Calculated properties

Task: estimate the r2SCAN meta-GGA result for Ni5P [C2/m].
Answer: density 8.56 g/cm³, energy above competing phases 61 meV/atom, cohesive energy 4.67 eV/atom and states at Fermi level 0.91 per eV per atom

Q: What does r2SCAN meta-GGA give for WHg$_{2}$O$_{4}$ [C2/c] (remark: without LO-TO splitting)?
A: The highest zone-center phonon frequency is 909 cm-1.

Q: What does r2SCAN+rVV10 give for the interface between Cr(110) and VC(001)?
A: The work of separation is 3.40 J/m², the work of adhesion (at most twice the metal's surface energy) is 3.40 J/m², the contact angle is 85.1 degrees and the spacing is 1.52 Å.

Q: What does r2SCAN+rVV10 give for Bi$_{2}$Pb$_{4}$Te$_{7}$ [R$\bar{3}$m]?
A: The nearest neighbours (Bi–Te) is 3.08 Å and the nearest neighbours (Pb–Te) is 3.23 Å.

Task: estimate the RPA@PBEsol result for Hf2CrN [P63/mmc] (remark: not the ground state; doubtful: it includes the strain energy of another functional's geometry).
Answer: formation energy -0.7 eV/atom

Q: What does r2SCAN meta-GGA give for Al$_{2}$NiCa [Cmcm]?
A: The states at the Fermi level per eV per atom of its element (Ca 3d) is 0.38, the states at the Fermi level per eV per atom of its element (Ni 3d) is 0.33 and the states at the Fermi level per eV per atom of its element (Al 3p) is 0.42.

Task: estimate the r2SCAN meta-GGA result for SmRu2Ge2 [I4/mmm] (remark: metallic, and in good metals electrons carry most of the heat).
Answer: bulk over shear modulus 2.04, longitudinal sound speed 5.04 km/s, transverse sound speed 2.74 km/s, mean sound speed 3.06 km/s, Debye temperature 348 K and minimum lattice thermal conductivity 0.85 W/(m K)

Q: What does r2SCAN meta-GGA give for Ti$_{2}$Ba$_{3}$O$_{7}$ [Fmm2]?
A: The percent change of axes for 1 percent of volume (a) is 0.37, the percent change of axes for 1 percent of volume (b) is 0.19 and the percent change of axes for 1 percent of volume (c) is 0.44.